DFT results

We ran r²SCAN on tetragonal Al2Au4TiSc [P4/mmm] and found that its mean Bader charge (Sc) is 1.64 e, its mean Bader charge (Ti) is 1.54 e, its mean Bader charge (Au) is -1.55 e and its mean Bader charge (Al) is 1.51 e.

When tetragonal Al12Sr [I4/mmm] is calculated with r²SCAN, the mean Bader charge (Sr) is 1.29 e and the mean Bader charge (Al) is -0.11 e.

When tetragonal Ru5Zr2B2P [P4/mbm] is calculated with r²SCAN, the mean Bader charge (Zr) is 1.68 e, the mean Bader charge (Ru) is -0.43 e, the mean Bader charge (B) is -0.39 e and the mean Bader charge (P) is -0.40 e.

When monoclinic BePH [C2/m] is calculated with r2SCAN+rVV10, the mean Bader charge (Be) is 1.62 e, the mean Bader charge (P) is -1.12 e and the mean Bader charge (H) is -0.50 e.

We ran r²SCAN on monoclinic K5CsF6 [C2/m] and found that its mean Bader charge (Cs) is 0.88 e, its mean Bader charge (K) is 0.87 e and its mean Bader charge (F) is -0.88 e.

We ran r²SCAN on orthorhombic Pt2CaNaP2 [Pmc21] and found that its mean Bader charge (Na) is 0.85 e, its mean Bader charge (Ca) is 1.44 e, its mean Bader charge (Pt) is -0.73 e and its mean Bader charge (P) is -0.41 e.

When tetragonal VNbTa2 [P4/mmm] is calculated with r²SCAN, the mean Bader charge (Ta) is -0.17 e, the mean Bader charge (Nb) is 0.06 e and the mean Bader charge (V) is 0.27 e.

We ran r²SCAN on tetragonal ZnCuLa2 [P4/mmm] and found that its mean Bader charge (La) is 1.17 e, its mean Bader charge (Cu) is -1.23 e and its mean Bader charge (Zn) is -1.11 e.